{"compound": "C₁₅H₁₆N₂O₃S", "space_group": "P1̄, no. 2", "method": "r2SCAN+rVV10 shifted to the HSE06 gap", "refractive index at long wavelengths": 1.76, "electronic permittivity": 3.11, "refractive index at 589 nm": 1.82, "birefringence at long wavelengths": 0.193, "birefringence at 589 nm": 0.221, "Abbe number": 20}
{"compound": "film of trigonal HfSe₂ (0001) on hexagonal BaAgSb (0001)", "method": "r2SCAN+rVV10 with HSE06 band edges", "valence offset (film less substrate) [eV]": -1.00, "conduction offset (film less substrate) [eV]": -0.361}
{"compound": "Ti₄Zn", "space_group": "I4/mmm, no. 139", "method": "MACE-MPA-0 (machine-learned potential)", "lowest optical phonon at the zone centre (negative if imaginary) [cm⁻¹]": 108.5}
{"compound": "V2Pd9Te", "space_group": "P4/mmm", "method": "r2SCAN meta-GGA", "states at the Fermi level per eV per atom of its element (V 3d)": 0.88, "states at the Fermi level per eV per atom of its element (Pd 4d)": 0.42, "states at the Fermi level per eV per atom of its element (Te 5s)": 0.021, "states at the Fermi level per eV per atom of its element (Te 5p)": 0.71}
{"compound": "rutile (TiO₂)", "system": "complex formed by a missing Ti atom and an interstitial H atom", "method": "HSE06 hybrid DFT", "remark": "sensitive to the host's soft mode", "binding energy (positive if they attract) (v_Ti(-4) + H_i(+1) → v_Ti–H_i(-3)) [eV]": 0.59}
{"compound": "ZrSe₃ bilayer", "method": "r2SCAN+rVV10", "normal stiffness [GPa/nm]": 57.4, "shear stiffness [GPa/nm]": 15.3, "gap between the layers' outermost nuclei [Å]": 3.16}
{"compound": "KTlW₂O₈", "space_group": "C2/c, no. 15", "method": "r2SCAN meta-GGA", "energy above hull [meV/atom]": 0.0, "cohesive energy [eV/atom]": 5.51, "density [g/cm³]": 7.72, "formation energy with spin-orbit coupling [eV/atom]": -2.028}
{"compound": "La₂Pd₄ZnP₃", "space_group": "P4̄m2, no. 115", "method": "r2SCAN meta-GGA", "plasma frequency [eV]": 3.72, "rms Fermi velocity [×10⁵ m/s]": 4.61, "resistivity times mean free path [×10⁻¹⁶ Ω m²]": 17.2, "lowest plasma frequency [eV]": 2.75, "highest plasma frequency [eV]": 4.12, "resistivity times mean free path along best axis [×10⁻¹⁶ Ω m²]": 13.9}